First-principles data

compound, symmetry, case, theory, remark, result, experimental value
Sr5Bi3O, "I4/mcm, No. 140", -, r2SCAN+rVV10, -, E_above_hull 16 meV atom⁻¹; E_coh per atom 3.81 eV atom⁻¹; ρ_calc 6.03 g/cc; ΔEf with SOC -1.555 eV atom⁻¹, -
Ba4Ir3O10, P21/c, -, r2SCAN meta-GGA, without LO-TO splitting, ω_max(Γ) 661 cm-1, -
Sc2Ti3N4, "P-3m1, No. 164", on the lattice of Sc2Hf3N4, r2SCAN meta-GGA, doubtful, DOS within ~0.2 eV of EF 0.468 states/eV per atom, -
BaSrMg2In2, "P-3m1, No. 164", -, r2SCAN meta-GGA, -, reflectance dip wavelength 560 nm; reflectivity at the dip 46 %, -
CdZn5SSe5, Cm, "neutral S-on-Se antisite (site 5 of 5), 36-atom cell", optB86b-vdW, -, computed largest Eg near the Fermi energy 1.071 eV; computed energy gap between occupied and unoccupied states 1.071 eV, -
Sr2AgIn3, "Cm, No. 8", -, r2SCAN meta-GGA, -, formation energy from the elements -0.53 eV atom⁻¹, -
KAlAs2S5, "P1, No. 1", -, HSE06 hybrid DFT, -, computed lowest direct bandgap 2.96 eV; computed band gap with SOC 2.60 eV, -
Fe2VSi, "Fm-3m, No. 225", -, r2SCAN meta-GGA, -, B0 208 GPa, -
La3IrPt, C2/m, (101) surface, r2SCAN meta-GGA, -, work function φ 2.51 eV, -
CsNdS2, R-3m, -, r2SCAN+rVV10, -, shear modulus G 25.7 GPa; tensile modulus 64.6 GPa; Poisson's ratio σ 0.26; ρ_calc 4.59 g/cc; K 44.1 GPa; universal anisotropy index A^U 0.65, -
La2NpHfN4, "P2/m, No. 10", -, r2SCAN meta-GGA, -, abs(m_spin) on Np (SOC) 2.45 μB, -
scheelite-type calcium molybdenum oxide, -, -, r2SCAN meta-GGA, -, rate of change of the top mode's frequency with pressure 2.9 cm-1/GPa; mode Grüneisen parameter γ of the highest optical phonon 0.27; smallest Gruneisen parameter of phonon modes at 50 cm-1 and above -0.01; bulk modulus 84 GPa, "bulk modulus 81.92 GPa (293 K, adiabatic, Hill average from single-crystal elastic constants)"
AgGaSiSe4, "I-4, No. 82", N-on-Se substitution (N_Se), r2SCAN+rVV10 with HSE06 band edges, -, (0/−) charge transition level above the VBM 0.14 eV; (0/−) charge transition level below the CBM 2.50 eV, -
Mo4Co2NiPt, "Pmm2, No. 25", -, GGA-PBEsol, -, formation energy from the elements -0.09 eV atom⁻¹, -
La2RuPt, "P4/mmm, No. 123", -, r2SCAN meta-GGA, -, shear modulus G 22.2 GPa; tensile modulus 61.8 GPa; Poisson's ratio σ 0.39; ρ_calc 10.2 g/cc; K 95.4 GPa; universal anisotropy index A^U 2.5, -
shandite-type Pd3Pb2Se2, -, "(0001) slab, terminated by a half-occupied layer of Pb, with Se beneath", r2SCAN meta-GGA, -, displacement of surface lead atoms away from the middle of the slab -0.24 Å, -
cubic TiN(100)/cubic SrHg(100) interface, -, -, r2SCAN+rVV10, -, interface separation energy 0.959 J m⁻²; shortest interatomic distance across the interface 2.50 Å; ΔΦ (TiN relative to SrHg) -1.09 eV, -
Ca2SF2, "P-3m1, No. 164", -, r2SCAN shifted to the HSE06 gap, -, long-wavelength limit of the optical refractive index n∞ 1.80; optical dielectric constant 3.26; n(589 nm) 1.84; birefringence in the long-wavelength limit 0.003; birefringence at a wavelength of 589 nm 0.002; Vd 31, -
YInSe3, "P3m1, No. 156", -, MACE-MPA-0+D3(BJ) (machine-learned potential), -, formation energy from the elements -1.19 eV atom⁻¹, -
PdAg2Au8, C2/m, -, r2SCAN meta-GGA, -, B0 147 GPa, -
C6H7BrO4, "P-1, No. 2", -, r2SCAN+rVV10, -, Bader volume averaged over C sites 7.0 Å^3; Bader volume averaged over H sites 5.6 Å^3; Bader volume averaged over O sites 16.9 Å^3; Bader volume averaged over Br sites 35.0 Å^3, -
monoclinic cobalt diarsenide, -, -, v2-sregTM, -, computed VBM–CBM gap 0.15 eV, "band gap 0.35 eV (thermal gap, approximate)"
cobaltite (cobalt arsenide sulfide), -, -, r2SCAN meta-GGA, -, C44 102 GPa; C55 101 GPa; C66 104 GPa, -
ZrBe2, P6/mmm, dilute Si solute, r2SCAN meta-GGA, it replaces Be, enthalpy of solution at saturation 0.09 eV; misfit volume ΔV 2.2 Å³ per solute atom; strongest impurity–vacancy binding energy (vacancy on a neighbouring site) -0.07 eV, -